Simulation summary

Compound & Space group & System & Method & Remark & Result \\
\hline
orthorhombic FrCoS2 & Immm, No. 71 & - & r²SCAN+rVV10 & - & net moment 0.15 μB per atom \\
Ca2MnRh3Ge4 & P-4m2 & - & DFT-r2SCAN & - & bulk modulus 109 GPa \\
tetragonal Cs3MnF7 & P4/mbm, No. 127 & - & r²SCAN+U and HSE06 & - & electronic permittivity 2.34; ionic permittivity 5.58; refractive index 1.53; birefringence 0.016; reflectance below the gap 0.044; electronic polarisability 16.0 Å³ per formula unit \\
orthorhombic Dy2Al & Pnma, No. 62 & - & DFT-r2SCAN & - & bulk modulus 58 GPa \\
tetragonal Ba2CuMoO6 & I4/mmm, No. 139 & - & r²SCAN+U & - & mean spins with what they induce (Cu) 1 μB \\
hexagonal Cu2Au7 & P-62m, No. 189 & - & DFT-r2SCAN & - & permittivity at 633 nm (ε1) -9.1; permittivity at 633 nm (ε2) 8.1 \\
monoclinic Sr2CeHfO6 & P2_1/c, No. 14 & - & DFT-r2SCAN & - & field gradient Vzz (Hf) 4.14 ×10²¹ V/m²; field gradient's asymmetry (Hf) 0.55; quadrupole coupling size (Hf) 337 MHz; highest NQR line (Hf) 70.0 MHz \\
trigonal SrAs2O6 & P-31m, No. 162 & - & DFT-r2SCAN & - & bulk modulus 126 GPa \\
P-4m2 InGaAs2(100) [zincblende (110)] on I-42d ZnSnP2(110) & - & - & r²SCAN+rVV10 with HSE06 band edges & not checked against measurements & valence offset (film less substrate) 0.51 eV; conduction offset (film less substrate) -0.65 eV \\
praseodymium hexaboride (111)/tellurium trioxide (0001) interface & - & - & r²SCAN+rVV10 & this method failed a lab check: work of separation & work of separation 5.57 J/m² \\
Mg2Cd3SeS4 & Cm & - & DFT-r2SCAN & - & bulk modulus 58 GPa \\
Li2DySbS4 & P2/m & - & DFT-r2SCAN & - & electron density of states mass 1.2 m_e; effective density of conduction states at 300 K 3.5e+19 per cm³; distance to the next conduction band 0.13 eV; hole mass 0.38 m_e; hole density of states mass 0.48 m_e; effective density of valence states at 300 K 8.4e+18 per cm³ \\
rhombohedral SrNiF6 & R-3m, No. 166 & yttrium on the strontium site & DFT-HSE06 & further charges may be stable & transition level above valence band (+1/0) 2.25 eV; transition level below conduction band (+1/0) 1.68 eV \\
Mg6Cu6Zn & P6/mmm & - & DFT-r2SCAN & - & reflectance (450 nm) 80 %; reflectance (550 nm) 81 %; reflectance (633 nm) 81 %; reflectance (650 nm) 81 % \\
Ba2LaAlS5 & Cmc21 & at 600 K & r²SCAN+rVV10 & - & lattice thermal conductivity within one 100 nm grain (a) 1.6 W/(m K); lattice thermal conductivity within one 100 nm grain (b) 0.55 W/(m K); lattice thermal conductivity within one 100 nm grain (c) 0.73 W/(m K) \\
KTlIn2Te4 & I422 & - & r²SCAN+rVV10 & - & energy above hull 0.0 meV/atom; cohesive energy 3.01 eV/atom; density 6.17 g/cm³; formation energy with spin-orbit coupling -0.662 eV/atom \\
YMgNi10 & Pmmm & - & DFT-r2SCAN & - & mean Bader charge (Y) 1.74 e; mean Bader charge (Mg) 1.63 e; mean Bader charge (Ni) -0.34 e \\
C20H8I2Mn2O8S2 & P-1 & - & rVV10 & - & calculated smallest direct gap 1.733 eV \\
tetragonal Mg5Zn & P4/mmm, No. 123 & (110) surface plane, 4.5 Å film & DFT-r2SCAN & - & mean distance to the nearest neighbour 2.923 Å; distance between the film's outermost nuclei 2.414 Å; shortest distance between two atoms 2.782 Å \\
tetragonal CsICl3 & I4/mmm, No. 139 & - & r²SCAN+rVV10 & - & electron density of states mass 11 m_e; effective density of conduction states at 300 K 8.7e+20 per cm³; distance to the next conduction band 0.00 eV; hole mass 0.47 m_e; hole density of states mass 2.6 m_e; effective density of valence states at 300 K 1e+20 per cm³ \\
tetragonal Zr4FeIr & I422, No. 97 & - & DFT-r2SCAN & - & mean Bader charge (Zr) 1.03 e; mean Bader charge (Fe) -1.51 e; mean Bader charge (Ir) -2.62 e \\
trigonal NiRhAsO6 & P-31c, No. 163 & - & r²SCAN+U & - & vibrational free energy (50 K) 75 meV/atom; vibrational free energy (100 K) 74 meV/atom; vibrational free energy (200 K) 68 meV/atom; vibrational free energy (298 K) 55 meV/atom; vibrational free energy (600 K) -19 meV/atom; vibrational free energy (1000 K) -172 meV/atom \\
tetragonal Zr25O30SeS19 & I4, No. 79 & - & DFT-HSE06 & - & calculated band gap 1.87 eV \\
trigonal HfZrSbAs & P-3m1, No. 164 & - & DFT-r2SCAN & - & plasma frequency 2.46 eV; rms Fermi velocity 4.40 ×10⁵ m/s; resistivity times mean free path 39.1 ×10⁻¹⁶ Ω m²; lowest plasma frequency 2.05 eV; highest plasma frequency 2.64 eV; resistivity times mean free path along best axis 34.3 ×10⁻¹⁶ Ω m² \\